Simulation summary

| compound | symmetry | system | theory | result |
|---|---|---|---|---|
| RbHgMnBr5 | C2/c | - | r2SCAN+U+rVV10 | absolute value of the spin moment μS at the Mn site (SOC included) 4.41 μB |
| antiperovskite Mn3InN | - | - | DFT (r2SCAN) | density ρ 7.09 g/cm3; decomposition energy (negative if stable) -16 meV/atom; E_coh per atom 3.71 eV per atom; DOS at EF 0.52 per eV per atom |
| CuPt-ordered Ga0.5Al0.5As | - | - | r2SCAN+rVV10 | mean atomic volume 22.6 Å3/atom |
| P4/mbm Ta3B2(100) on Fm-3m Rh(110) | - | - | r2SCAN+rVV10 | separation work 6.63 J/m2; shortest distance across the interface 2.04 Å; ΔΦ (Ta3B2 relative to Rh) -0.88 eV |
| ordered Mg0.75Cd0.25O | Pmn21 | - | DFT (r2SCAN) | lattice thermal conductivity along the most conductive direction at 300 K (BTE, r2SCAN) 25.23 W/mK |
| CsPdH3 | P63/mmc | - | DFT (r2SCAN) | imaginary part of the interband dielectric function at 3 eV 0.26; imaginary part of the interband dielectric function at 5 eV 1.6 |
| La3Y2NpN6 | C2/m | - | DFT (r2SCAN) | formation enthalpy -1.68 eV per atom |
| Sc2AuAl3 | R-3m | - | DFT (r2SCAN) | Sc-site Vzz -0.53 ×10²¹ V/m²; asymmetry parameter η of the Sc EFG tensor 0.00; magnitude of e²qQ/h at the Sc site 2.80 MHz; highest Sc NQR frequency 0.599 MHz; Al-site Vzz 0.84 ×10²¹ V/m²; asymmetry parameter η of the Al EFG tensor 0.10 |
| Ag2Cd | C2/c | spin-orbit: if heavy | phonons alone in r2SCAN, at 300 K | phonon contribution to the electrical resistivity at 300 K at the r2SCAN level, with any spin-orbit coupling (SOC) correction included 4.18 μΩ cm; electron λ_mfp (300 K, r2SCAN, any SOC correction applied) 26.2 nm |
| TlIn2NpBr6 | R3 | - | r2SCAN+U | total magnetic moment per atom 0.40 μB per atom |
| La2NiRh3Ge4 | P-4m2 | - | DFT (r2SCAN) | Rh 4d orbital occupancy per atom 8.4; mean energy of the filled rhodium 4d states measured from the Fermi level -2.74 eV; Ge 4s orbital occupancy per atom 1.4; mean energy of the filled germanium 4s states measured from the Fermi level -9.05 eV; Ge 4p orbital occupancy per atom 2.8; mean energy of the filled germanium 4p states measured from the Fermi level -3.32 eV |
| Immm Na2PtO2(001) on Cmcm YBO3(100) | - | - | r2SCAN+rVV10 with HSE06 band edges | valence band offset Ev(Na2PtO2) − Ev(YBO3) 2.36 eV; conduction band offset Ec(Na2PtO2) − Ec(YBO3) -1.57 eV |
| Na3Ag2HP4O14 | P-1 | - | DFT (r2SCAN) | total magnetic moment per atom 0.00 μB per atom |
| In2Ga2P3As | R3m | neutral H interstitial, 48-atom cell | DFT-PBEsol | calculated gap between the highest occupied and lowest unoccupied levels 0.000 eV |
| Tl2LaCeS4 | P2/m | - | r2SCAN+rVV10 | opposite-spin valence band edge below the VBM 1.05 eV; conduction band edge splitting ΔEc between spin channels 0.35 eV |
| Hf3Nb2B6 | Cmmm | - | DFT (r2SCAN) | N(EF) including spin-orbit coupling 0.28 per eV per atom; E_coh with spin-orbit coupling 7.07 eV per atom |